Calculated properties

| crystal | symmetry | system | method | remark | result | measured |
|---|---|---|---|---|---|---|
| tetragonal ordered Hg<sub>0.5</sub>Zn<sub>0.5</sub>Se | I-42d | Li<sub>Zn</sub> | DD-RSH-CAM | further charges may be stable | transition level above valence band (+1/-1) 0.24 eV; transition level below conduction band (+1/-1) 1.12 eV | - |
| BiSb3Se6 | P21/m | Pb on Bi's site | DFT-HSE06 | - | transition level above valence band (0/-1) 0.00 eV; transition level below conduction band (0/-1) 0.83 eV | - |
| hexagonal Ba<sub>3</sub>Ir(CN)<sub>3</sub> | P6<sub>3</sub>/m | H<sub>i</sub> | DFT-HSE06 | - | transition level above valence band (+1/-1) 0.75 eV; transition level below conduction band (+1/-1) 0.39 eV | - |
| triclinic RbSbS<sub>2</sub> | P-1 | Sb<sub>S</sub>, 2i site at (0.29, 0.38, 0.62) | DFT-HSE06 | further charges may be stable | transition level above valence band (+3/+1) 1.01 eV; transition level below conduction band (+3/+1) 1.68 eV; transition level above valence band (+1/0) 1.20 eV; transition level below conduction band (+1/0) 1.49 eV; transition level above valence band (0/-1) 1.36 eV; transition level below conduction band (0/-1) 1.33 eV | - |
| monoclinic AgZnGaS<sub>3</sub> | Cm | Ga<sub>Zn</sub> | r2SCAN with HSE06 band edges | - | transition level above valence band (+1/0) 1.90 eV; transition level below conduction band (+1/0) 0.03 eV | - |
| wurtzite gallium mononitride | P6<sub>3</sub>mc | Cd<sub>Ga</sub> | DFT-HSE06 | further charges may be stable | transition level above valence band (0/-1) 0.57 eV; transition level below conduction band (0/-1) 2.63 eV | GaN (P63mc): defect level above the valence band 550 meV, or 0.55 eV (for Cd, acceptor), defect level above the valence band 0.5 eV (for Cd, acceptor, approximate, from broad PL band assuming conduction band to acceptor recombination, photoluminescence) |
| rhombohedral NaBS<sub>2</sub> (sodium metathioborate) | R-3c | Si<sub>B</sub> | r2SCAN with HSE06 band edges | - | transition level above valence band (+1/0) 1.86 eV; transition level below conduction band (+1/0) 1.64 eV; transition level above valence band (0/-1) 2.20 eV; transition level below conduction band (0/-1) 1.30 eV | - |
| rhombohedral Ag<sub>2</sub>Cd<sub>3</sub>P<sub>10</sub> | R3m | Se<sub>P</sub>, 9b site (0.18, 0.82, 0.24) | DFT-HSE06 | further charges may be stable | transition level above valence band (+1/-1) 1.34 eV; transition level below conduction band (+1/-1) 0.19 eV | - |
| scheelite strontium tungsten oxide | - | W<sub>i</sub> | r2SCAN with HSE06 band edges | further charges may be stable | transition level above valence band (+1/0) 4.12 eV; transition level below conduction band (+1/0) 1.92 eV | - |
| double perovskite strontium yttrium tantalate | - | Y<sub>Sr</sub> | r2SCAN with HSE06 band edges | further charges may be stable | transition level above valence band (+1/0) 4.94 eV; transition level below conduction band (+1/0) 0.54 eV | - |
| Bi10O12(SeO4)3 | C2 | interstitial H | DFT-HSE06 | - | transition level above valence band (+1/-1) 1.95 eV; transition level below conduction band (+1/-1) 1.96 eV | - |
| cubic ordered In<sub>0.25</sub>Al<sub>0.75</sub>P | P-43m | Mg<sub>Al</sub> | DFT-HSE06 | further charges may be stable | transition level above valence band (0/-1) 0.14 eV; transition level below conduction band (0/-1) 2.27 eV | - |
| monoclinic Zn<sub>4</sub>V<sub>2</sub>O<sub>9</sub> | P2<sub>1</sub> | Zn<sub>i</sub> | r2SCAN with HSE06 band edges | - | transition level above valence band (+2/+1) 2.80 eV; transition level below conduction band (+2/+1) 1.19 eV; transition level above valence band (+1/0) 3.01 eV | - |
| orthorhombic CsHoCdTe<sub>3</sub> | Cmcm | Mg<sub>Ho</sub> | r2SCAN+rVV10 with HSE06 band edges | further charges may be stable; 4f levels left out | transition level above valence band (0/-1) 0.39 eV; transition level below conduction band (0/-1) 1.81 eV | - |
| a-La<sub>0.4</sub>O<sub>0.6</sub> | - | Cl<sub>i</sub>, avg. over sites | DFT-r2SCAN | the same calculation in HSE06 failed its lab check; a learned potential made the glass | transition level above valence band (0/-1) 0.27 eV | - |
| tetragonal K<sub>2</sub>SrP<sub>4</sub>O<sub>12</sub> | I-4 | F<sub>O</sub>, on the 8g position, fractional coordinates 0.11, 0.69, 0.04 | r2SCAN with HSE06 band edges | - | transition level above valence band (+1/-1) 4.94 eV; transition level below conduction band (+1/-1) 2.70 eV | - |
| LaCuOS | P4/nmm | S vacancy | DD-RSH-CAM | - | transition level above valence band (+2/+1) 1.10 eV; transition level below conduction band (+2/+1) 2.45 eV; transition level above valence band (+1/0) 1.13 eV; transition level below conduction band (+1/0) 2.42 eV; transition level above valence band (0/-1) 3.09 eV; transition level below conduction band (0/-1) 0.46 eV | - |
| monoclinic BaSe<sub>2</sub> (barium diselenide) | C2/c | S<sub>Se</sub> | r2SCAN+rVV10 with HSE06 band edges | further charges may be stable | transition level above valence band (+1/0) 0.02 eV; transition level below conduction band (+1/0) 1.62 eV | - |
| cubic SrSiO<sub>3</sub> (strontium metasilicate) | Pm-3m | O<sub>i</sub> | DFT-HSE06 | - | transition level above valence band (0/-2) 4.33 eV; transition level below conduction band (0/-2) 0.39 eV | - |
| monoclinic KBaYSi<sub>2</sub>O<sub>7</sub> | P2<sub>1</sub>/c | P<sub>Si</sub>, 4e (0.33, 0.73, 0.38) | r2SCAN with HSE06 band edges | - | transition level above valence band (+1/-1) 5.10 eV; transition level below conduction band (+1/-1) 1.39 eV | - |
| orthorhombic ordered Sr<sub>0.25</sub>Ca<sub>0.75</sub>Te | Cmmm | V<sub>Sr</sub> | r2SCAN+rVV10 with HSE06 band edges | - | transition level above valence band (-1/-2) 0.57 eV; transition level below conduction band (-1/-2) 1.74 eV | - |
| zincblende Si<sub>0.5</sub>Ge<sub>0.5</sub> | - | F<sub>i</sub>, alloy in an ordered configuration | DFT-HSE06 | F_i(+1) can rearrange into a lower defect; F_i can rearrange into a lower defect | transition level above valence band (+1/-1) 0.37 eV; transition level below conduction band (+1/-1) 0.72 eV | - |
| black zinc diphosphide | - | S<sub>P</sub>, 4e (0.38, 0.57, 0.72) | r2SCAN with HSE06 band edges | - | transition level above valence band (+1/0) 0.57 eV; transition level below conduction band (+1/0) 0.88 eV; transition level above valence band (0/-1) 1.07 eV; transition level below conduction band (0/-1) 0.38 eV | - |
| elemental silicon-I | - | nearest-neighbor Te<sub>Si</sub>–S<sub>Si</sub> pair | DFT-HSE06 | - | transition level above valence band (+2/+1) 0.81 eV; transition level below conduction band (+2/+1) 0.33 eV; transition level above valence band (+1/0) 1.04 eV; transition level below conduction band (+1/0) 0.11 eV | - |